Ba₂CuZnCr₂F₁₄ in C2/c; r²SCAN+U; n(Cr 3d) per atom summed over filled states 3.9; chromium 3d band centre (filled states only, valence band top at zero) -2.03 eV; n(F 2p) per atom summed over filled states 5.7; fluorine 2p band centre (filled states only, valence band top at zero) -3.61 eV
RbCuSbCl₅ in C2/c; r²SCAN+rVV10; n(Sb 5p) per atom summed over filled states 2.0; n(Cl 3p) per atom summed over filled states 5.5; chlorine 3p band centre (filled states only, valence band top at zero) -3.80 eV
C14H14CdN6O3S2 in C2/c; r²SCAN+rVV10; n(Cd 4d) per atom summed over filled states 10; cadmium 4d band centre (filled states only, valence band top at zero) -6.76 eV; n(C 2p) per atom summed over filled states 2.6; carbon 2p band centre (filled states only, valence band top at zero) -5.06 eV; n(O 2p) per atom summed over filled states 4.8; oxygen 2p band centre (filled states only, valence band top at zero) -3.10 eV
η-Ti₃NiAl₂O; r2SCAN; n(O 2p) per atom summed over filled states 4.9; occupied O 2p band center relative to the Fermi level -7.44 eV
C₁₁H₁₁CuNO₇ in P1̄; r²SCAN+rVV10; n(C 2p) per atom summed over filled states 2.5; carbon 2p band centre (filled states only, valence band top at zero) -5.28 eV; n(O 2p) per atom summed over filled states 4.8; oxygen 2p band centre (filled states only, valence band top at zero) -4.03 eV
Tl3Sc2SbSe6 in C2/m; r²SCAN+rVV10; n(Tl 6s) per atom summed over filled states 1.9; thallium 6s band centre (filled states only, valence band top at zero) -5.25 eV; n(Tl 6p) per atom summed over filled states 1.0; n(Sc 3d) per atom summed over filled states 1.6; n(Sb 5s) per atom summed over filled states 1.9; antimony 5s band centre (filled states only, valence band top at zero) -8.65 eV
C₁₅H₁₃N₃O₃ in P1̄; r²SCAN+rVV10; n(C 2p) per atom summed over filled states 2.8; carbon 2p band centre (filled states only, valence band top at zero) -5.06 eV; n(H 1s) per atom summed over filled states 0.7; hydrogen 1s band centre (filled states only, valence band top at zero) -5.83 eV; n(O 2p) per atom summed over filled states 4.3; oxygen 2p band centre (filled states only, valence band top at zero) -4.19 eV
FeIrAs₄ (iron iridium arsenide) in P2/m; r2SCAN; n(Fe 3d) per atom summed over filled states 7.0; occupied Fe 3d band center relative to the Fermi level -1.88 eV; n(Ir 5d) per atom summed over filled states 7.9; occupied Ir 5d band center relative to the Fermi level -3.59 eV; n(As 4s) per atom summed over filled states 1.7; occupied As 4s band center relative to the Fermi level -11.43 eV
Ni-Pt compound Ni₅Pt₇ in P1̄; r2SCAN; n(Ni 3d) per atom summed over filled states 8.7; occupied Ni 3d band center relative to the Fermi level -2.15 eV; n(Pt 5d) per atom summed over filled states 9.0; occupied Pt 5d band center relative to the Fermi level -3.71 eV
Rb₃CeBr₆ (rubidium cerium bromide) in P2₁/c; r²SCAN+U; n(Rb 4p) per atom summed over filled states 6.0; rubidium 4p band centre (filled states only, valence band top at zero) -10.43 eV; n(Ce 5d) per atom summed over filled states 1.6; n(Ce 4f) per atom summed over filled states 1.2; cerium 4f band centre (filled states only, valence band top at zero) -0.18 eV; n(Br 4p) per atom summed over filled states 5.6
PbThI₆ (lead thorium iodide) in P3̄1c; r²SCAN+rVV10; n(Pb 6s) per atom summed over filled states 2.0; lead 6s band centre (filled states only, valence band top at zero) -7.00 eV; n(Pb 6p) per atom summed over filled states 1.6; n(Th 6d) per atom summed over filled states 2.3; n(Th 5f) per atom summed over filled states 0.6; thorium 5f band centre (filled states only, valence band top at zero) -0.99 eV
Gd-Sc-Zn compound GdScZn₄ in P6/mmm; r2SCAN; n(Zn 3d) per atom summed over filled states 9.9; occupied Zn 3d band center relative to the Fermi level -7.23 eV
Ba₄Bi₃MnO₁₂ (barium bismuth manganese oxide) in Im3̄m; r2SCAN; n(Ba 5p) per atom summed over filled states 5.9; occupied Ba 5p band center relative to the Fermi level -11.99 eV; n(Bi 6s) per atom summed over filled states 1.3; occupied Bi 6s band center relative to the Fermi level -8.82 eV; n(Bi 6p) per atom summed over filled states 1.2; occupied Bi 6p band center relative to the Fermi level -5.18 eV
Sr₂CrWO₆ (strontium chromium tungsten oxide) in I4/mmm; r²SCAN+U; n(Cr 3d) per atom summed over filled states 4.1; chromium 3d band centre (filled states only, valence band top at zero) -4.29 eV; n(W 5d) per atom summed over filled states 3.3; tungsten 5d band centre (filled states only, valence band top at zero) -6.20 eV; n(O 2p) per atom summed over filled states 5.1; oxygen 2p band centre (filled states only, valence band top at zero) -5.16 eV
La-Au-In compound La₂Au₆In in P3̄m1; r2SCAN; n(In 5s) per atom summed over filled states 1.3; occupied In 5s band center relative to the Fermi level -6.05 eV; n(In 5p) per atom summed over filled states 2.4; occupied In 5p band center relative to the Fermi level -3.06 eV
Y₄ZnN₂S in P6̄m2; r2SCAN; n(Y 4d) per atom summed over filled states 1.8; occupied Y 4d band center relative to the Fermi level -2.76 eV; n(Zn 3d) per atom summed over filled states 9.9; occupied Zn 3d band center relative to the Fermi level -7.21 eV; n(N 2p) per atom summed over filled states 4.1; occupied N 2p band center relative to the Fermi level -3.68 eV